Calculated properties

When BaSrMgTeO₆ (#216) is calculated with r²SCAN, the Vzz(Ba) is 0.00 ×10²¹ V/m², the Vzz(Sr) is 0.00 ×10²¹ V/m², the Vzz(Mg) is 0.00 ×10²¹ V/m², the Vzz(Te) is 0.00 ×10²¹ V/m², the Vzz(O) is 10.8 ×10²¹ V/m² and the O-site field-gradient asymmetry parameter is 0.14.
We ran r²SCAN on ordered Mg₀.₅Zn₀.₅Au (#123) and found that its Vzz(Mg) is 0.13 ×10²¹ V/m², its Mg-site field-gradient asymmetry parameter is 0.00, its magnitude of the Mg quadrupole coupling constant is 0.602 MHz, its max. NQR freq. (Mg) is 0.181 MHz, its Vzz(Zn) is -0.48 ×10²¹ V/m² and its Zn-site field-gradient asymmetry parameter is 0.00.
We ran r2SCAN+U on Na2Ca2NpO6 (C2/m) and found that its Vzz(Na) is -0.67 ×10²¹ V/m², its Na-site field-gradient asymmetry parameter is 0.27, its magnitude of the Na quadrupole coupling constant is 1.70 MHz, its max. NQR freq. (Na) is 0.859 MHz, its Vzz(Ca) is 3.23 ×10²¹ V/m² and its Ca-site field-gradient asymmetry parameter is 0.04.
When RbIF₂ (#166) is calculated with r²SCAN, the Vzz(Rb) is 6.81 ×10²¹ V/m², the Rb-site field-gradient asymmetry parameter is 0.00, the magnitude of the Rb quadrupole coupling constant is 22.0 MHz, the max. NQR freq. (Rb) is 11.0 MHz, the Vzz(I) is 208 ×10²¹ V/m² and the I-site field-gradient asymmetry parameter is 0.00.
When Cs3Pb2Cl7 (I4/mmm) is calculated with r2SCAN+rVV10, the Vzz(Pb) is -4.32 ×10²¹ V/m² and the Pb-site field-gradient asymmetry parameter is 0.00.
We ran r²SCAN on BaRhZn₃ (#12) and found that its Vzz(Ba) is -13.3 ×10²¹ V/m², its Ba-site field-gradient asymmetry parameter is 0.24, its magnitude of the Ba quadrupole coupling constant is 75.8 MHz, its max. NQR freq. (Ba) is 38.3 MHz, its Vzz(Rh) is 7.85 ×10²¹ V/m² and its Rh-site field-gradient asymmetry parameter is 0.00.
We ran r²SCAN on Y₂Cu₆Zn (#164) and found that its Vzz(Zn) is 0.52 ×10²¹ V/m², its Zn-site field-gradient asymmetry parameter is 0.00, its magnitude of the Zn quadrupole coupling constant is 1.52 MHz and its max. NQR freq. (Zn) is 0.456 MHz.
We ran r²SCAN on Ba₂AgGe₂Si (#69) and found that its Vzz(Ag) is 16.0 ×10²¹ V/m², its Ag-site field-gradient asymmetry parameter is 0.18, its Vzz(Ge) is 5.59 ×10²¹ V/m², its Ge-site field-gradient asymmetry parameter is 0.71, its magnitude of the Ge quadrupole coupling constant is 26.5 MHz and its max. NQR freq. (Ge) is 4.23 MHz.
When Nb₂MoSn (#131) is calculated with r²SCAN, the Vzz(Nb) is 6.17 ×10²¹ V/m², the Nb-site field-gradient asymmetry parameter is 0.17, the magnitude of the Nb quadrupole coupling constant is 47.7 MHz, the max. NQR freq. (Nb) is 7.94 MHz, the Vzz(Mo) is 1.58 ×10²¹ V/m² and the Mo-site field-gradient asymmetry parameter is 0.00.
We ran r²SCAN on Zr4CoCuP2 (Pm) and found that its Vzz(Co) is -2.52 ×10²¹ V/m², its Co-site field-gradient asymmetry parameter is 0.51, its magnitude of the Co quadrupole coupling constant is 25.6 MHz, its max. NQR freq. (Co) is 5.34 MHz, its Vzz(Cu) is 3.13 ×10²¹ V/m² and its Cu-site field-gradient asymmetry parameter is 0.60.
We ran r2SCAN+rVV10 on Li₂Pb₃ThTe₆ (#12) and found that its Vzz(Li) is -0.006 ×10²¹ V/m², its Li-site field-gradient asymmetry parameter is 0.34, its magnitude of the Li quadrupole coupling constant is 0.0061 MHz, its max. NQR freq. (Li) is 0.0031 MHz, its Vzz(Th) is 4.08 ×10²¹ V/m² and its Th-site field-gradient asymmetry parameter is 0.42.
When C₁₃H₁₇NOS (#2) is calculated with r2SCAN+rVV10, the Vzz(O) is -18.8 ×10²¹ V/m², the O-site field-gradient asymmetry parameter is 0.89, the magnitude of the O quadrupole coupling constant is 11.7 MHz, the max. NQR freq. (O) is 3.14 MHz, the Vzz(N) is -6.56 ×10²¹ V/m² and the N-site field-gradient asymmetry parameter is 0.12.
We ran r2SCAN+rVV10 on La₂HBr₃ (#12) and found that its Vzz(H) is 0.097 ×10²¹ V/m², its H-site field-gradient asymmetry parameter is 0.10, its magnitude of the H quadrupole coupling constant is 0.0067 MHz and its max. NQR freq. (H) is 0.0052 MHz.
We ran r²SCAN on V₃WIr₄ (#65) and found that its Vzz(W) is -6.28 ×10²¹ V/m².
We ran r²SCAN on NaAu₂F₇ (#15) and found that its Vzz(Na) is -0.37 ×10²¹ V/m², its Na-site field-gradient asymmetry parameter is 0.98, its magnitude of the Na quadrupole coupling constant is 0.922 MHz and its max. NQR freq. (Na) is 0.530 MHz.
We ran r²SCAN on Ti₄CrSi₃ (#140) and found that its Vzz(Ti) is -0.44 ×10²¹ V/m², its Ti-site field-gradient asymmetry parameter is 0.26, its magnitude of the Ti quadrupole coupling constant is 2.63 MHz, its max. NQR freq. (Ti) is 0.561 MHz, its Vzz(Cr) is -2.25 ×10²¹ V/m² and its Cr-site field-gradient asymmetry parameter is 0.18.
When Zn2SeS (P-4m2) is calculated with r²SCAN, the Vzz(S) is -1.47 ×10²¹ V/m², the S-site field-gradient asymmetry parameter is 0.00, the magnitude of the S quadrupole coupling constant is 2.47 MHz and the max. NQR freq. (S) is 1.23 MHz.
When ZnSeO4 (Pmn21) is calculated with r²SCAN, the Vzz(Zn) is -3.43 ×10²¹ V/m², the Zn-site field-gradient asymmetry parameter is 0.41, the magnitude of the Zn quadrupole coupling constant is 10.1 MHz, the max. NQR freq. (Zn) is 2.94 MHz, the Vzz(Se) is -5.11 ×10²¹ V/m² and the Se-site field-gradient asymmetry parameter is 0.11.
We ran r²SCAN on Pd₆CuZn₂ (#69) and found that its Vzz(Cu) is -1.18 ×10²¹ V/m², its Cu-site field-gradient asymmetry parameter is 0.08, its magnitude of the Cu quadrupole coupling constant is 6.27 MHz, its max. NQR freq. (Cu) is 3.14 MHz, its Vzz(Zn) is -0.78 ×10²¹ V/m² and its Zn-site field-gradient asymmetry parameter is 0.22.
When Pd12Ga3Al (P4/mmm) is calculated with r²SCAN, the Vzz(Al) is -0.11 ×10²¹ V/m², the Al-site field-gradient asymmetry parameter is 0.00, the magnitude of the Al quadrupole coupling constant is 0.401 MHz and the max. NQR freq. (Al) is 0.120 MHz.
When C₅H₄O₄ (#63) is calculated with r2SCAN+rVV10, the Vzz(H) is 2.78 ×10²¹ V/m², the H-site field-gradient asymmetry parameter is 0.06, the magnitude of the H quadrupole coupling constant is 0.192 MHz and the max. NQR freq. (H) is 0.147 MHz.
We ran r²SCAN on TiNi₅P (#123) and found that its Vzz(Ti) is 0.27 ×10²¹ V/m², its Ti-site field-gradient asymmetry parameter is 0.00, its magnitude of the Ti quadrupole coupling constant is 1.61 MHz, its max. NQR freq. (Ti) is 0.344 MHz, its Vzz(P) is 3.42 ×10²¹ V/m² and its P-site field-gradient asymmetry parameter is 0.00.
When Ca₃SnCl₈ (#166) is calculated with r2SCAN+rVV10, the Vzz(Ca) is 1.64 ×10²¹ V/m², the Ca-site field-gradient asymmetry parameter is 0.13, the magnitude of the Ca quadrupole coupling constant is 1.62 MHz, the max. NQR freq. (Ca) is 0.347 MHz, the Vzz(Sn) is 4.57 ×10²¹ V/m² and the Sn-site field-gradient asymmetry parameter is 0.00.
We ran r2SCAN+U+rVV10 on CsTlWCl₆ (#149) and found that its Vzz(Cs) is 0.34 ×10²¹ V/m², its Cs-site field-gradient asymmetry parameter is 0.00, its magnitude of the Cs quadrupole coupling constant is 0.028 MHz, its max. NQR freq. (Cs) is 0.006 MHz, its Vzz(Tl) is 8.56 ×10²¹ V/m² and its Tl-site field-gradient asymmetry parameter is 0.00.
When Fr₂KAmF₆ (#225) is calculated with r²SCAN, the Vzz(Fr) is 0.13 ×10²¹ V/m², the Fr-site field-gradient asymmetry parameter is 0.00, the Vzz(K) is -0.44 ×10²¹ V/m², the K-site field-gradient asymmetry parameter is 0.00, the magnitude of the K quadrupole coupling constant is 0.639 MHz and the max. NQR freq. (K) is 0.320 MHz.
We ran r²SCAN on Li₃PmY₂S₆ (#12) and found that its Vzz(Y) is 0.82 ×10²¹ V/m² and its Y-site field-gradient asymmetry parameter is 0.07.
We ran r²SCAN on CaPd₃Ti₄O₁₂ (#204) and found that its Vzz(Ca) is 0.00 ×10²¹ V/m², its Vzz(Ti) is -2.15 ×10²¹ V/m², its Ti-site field-gradient asymmetry parameter is 0.00, its magnitude of the Ti quadrupole coupling constant is 12.9 MHz, its max. NQR freq. (Ti) is 2.75 MHz and its Vzz(O) is 5.69 ×10²¹ V/m².
We ran r2SCAN+rVV10 on antifluorite (NH₄)₂ReBr₆ and found that its Vzz(N) is 0.00 ×10²¹ V/m², its Vzz(H) is 3.10 ×10²¹ V/m², its H-site field-gradient asymmetry parameter is 0.00, its magnitude of the H quadrupole coupling constant is 0.214 MHz, its max. NQR freq. (H) is 0.161 MHz and its Vzz(Br) is 31.1 ×10²¹ V/m².
When Cs6OS2 (P21/c) is calculated with r2SCAN+rVV10, the Vzz(O) is -0.28 ×10²¹ V/m², the O-site field-gradient asymmetry parameter is 0.50, the magnitude of the O quadrupole coupling constant is 0.175 MHz, the max. NQR freq. (O) is 0.050 MHz, the Vzz(S) is 1.24 ×10²¹ V/m² and the S-site field-gradient asymmetry parameter is 0.64.
When Y₈GeSb₅ (#82) is calculated with r2SCAN+rVV10, the Vzz(Ge) is 6.25 ×10²¹ V/m², the Ge-site field-gradient asymmetry parameter is 0.00, the magnitude of the Ge quadrupole coupling constant is 29.6 MHz and the max. NQR freq. (Ge) is 4.93 MHz.
We ran r²SCAN on Ni₃V₂Se₈ (#55) and found that its Vzz(V) is -3.70 ×10²¹ V/m², its V-site field-gradient asymmetry parameter is 0.62, its magnitude of the V quadrupole coupling constant is 4.66 MHz and its max. NQR freq. (V) is 0.958 MHz.
We ran r²SCAN on CeRhAsN (#129) and found that its Vzz(N) is 0.74 ×10²¹ V/m², its N-site field-gradient asymmetry parameter is 0.00, its magnitude of the N quadrupole coupling constant is 0.367 MHz and its max. NQR freq. (N) is 0.275 MHz.